Calculated properties

* TaV2Si6 in C222: hybrid DFT (HSE06) unit cell volume (18 atoms) 236.1 Å³
* orthorhombic Nb2WSnSe8 in Imm2: GFN1-xTB (tight binding) (remark: doubtful: it relaxed to a cell whose proportions differ from the given one's by over 8%) unit cell volume 485.6 Å³, number of atoms in the cell 24
* KCaLu(CN2)F4 in Pnma: DFT (r2SCAN) unit cell volume (40 atoms) 673.2 Å³
* tetragonal La2Au2Pb in P4/mbm: DFT-PBE unit cell volume 277.0 Å³, number of atoms in the cell 10
* orthorhombic BaCaMg4Sb4 in Cmmm: PET-OMAD-S (machine-learned potential) unit cell volume 569.3 Å³, number of atoms in the cell 20, volume per atom 28.47 Å³
* β-gallium selenide in P6_3/mmc: r²SCAN+D3(BJ) unit cell volume (8 atoms) 196.1 Å³, volume per atom 24.51 Å³
* gallium phosphide: PET-OMat-S+D3(BJ) (machine-learned potential) unit cell volume (Z = 4) 161.4 Å³
* rhombohedral ZnBeSiO4 in R3c: DFT (r2SCAN) unit cell volume (hexagonal axes) 1765 Å³, number of atoms in the cell 126
* tetragonal LaSbTe in P4/nmm: r²SCAN+rVV10 unit cell volume (Z = 2) 186.4 Å³
* rhombohedral Zn8Ga15ZrO32 in R-3m: DFT-PBEsol unit cell volume (hexagonal axes) 1781 Å³, number of formula units Z 3
* cubic Na2RbAsF6 in Fm-3m: hybrid DFT (HSE06) unit cell volume (Z = 4) 790.0 Å³, volume per atom 19.75 Å³
* EuScSb in I4/mmm: r²SCAN+rVV10 unit cell volume 337.3 Å³, number of atoms in the cell 12
* FeCoP in Pnma: DFT (r2SCAN) unit cell volume (Z = 4) 129.1 Å³, volume per atom 10.76 Å³
* triclinic Cs2RbYF6 in P-1: DFT (r2SCAN) unit cell volume 499.4 Å³, number of formula units Z 2
* orthorhombic YNi2Al3 in Cmcm: DFT (r2SCAN) unit cell volume 382.8 Å³, number of atoms in the cell 24
* monoclinic potassium metavanadate in Cm: DFT (r2SCAN) unit cell volume 133.9 Å³, number of atoms in the cell 10, volume per atom 13.39 Å³
* hexagonal MnNi4In in P6_3mc: DFT (r2SCAN) unit cell volume 152.5 Å³, number of formula units Z 2
* orthorhombic strontium orthosilicate in Fddd: DFT-PBEsol unit cell volume 834.7 Å³, number of formula units Z 8
* Hf2GaAs3 in P-4m2: DFT (r2SCAN) unit cell volume 111.1 Å³, number of formula units Z 1, volume per atom 18.51 Å³
* trigonal SnSiTe3 in P-31m: r²SCAN+rVV10 unit cell volume (10 atoms) 314.8 Å³, volume per atom 31.48 Å³
* orthorhombic CNSF3 in Cmc2_1: r²SCAN+D4 unit cell volume 374.9 Å³, number of atoms in the cell 24
* PdPS in C2/c: r²SCAN+rVV10 unit cell volume 435.4 Å³, number of atoms in the cell 24, volume per atom 18.14 Å³
* monoclinic Ni6CuAgSnPb11 in Pm: DFT (r2SCAN) unit cell volume (20 atoms) 438.5 Å³
* Dy7Mn4HgGa12 in P4/m: DFT-PBE unit cell volume (24 atoms) 483.4 Å³, volume per atom 20.14 Å³
* hexagonal K2SeO in P6_3mc: DFT-PBE unit cell volume 216.1 Å³, number of atoms in the cell 8
* monoclinic BaYZnAg3 in Cc: DFT (r2SCAN) unit cell volume 603.0 Å³, number of formula units Z 4
* monoclinic NbVO5 in Pc: DFT (r2SCAN) unit cell volume (14 atoms) 165.3 Å³, volume per atom 11.81 Å³
* CoRh3Cu4Al8 in Imm2: DFT (r2SCAN) unit cell volume (32 atoms) 413.6 Å³
* tetragonal KTl2TaSe4 in I-42m: DFT (LDA) unit cell volume 463.8 Å³, number of atoms in the cell 16, volume per atom 28.99 Å³
* Cd6Hg2Se5Te3 in P3m1: r²SCAN0 unit cell volume 493.5 Å³, number of formula units Z 1
* tetragonal La2N in P4/mmm: DFT-PBEsol unit cell volume 69.55 Å³, number of atoms in the cell 3, volume per atom 23.18 Å³
* tetragonal silica in I4_1/amd: SCAN unit cell volume 102.3 Å³, number of atoms in the cell 12